DFT results

At the r2SCAN meta-GGA level, orthorhombic ScCrC2 [Pmmn] (remark: the magnetic order is undecided) shows a total spin moment per formula unit of 1.10 μB.